{"formula": "InNb₆Si", "sg": "F4₁32", "xc": "DFT (r2SCAN)", "cell volume [Å³]": 1136, "number of atoms in the cell": 64, "volume per atom [Å³]": 17.75}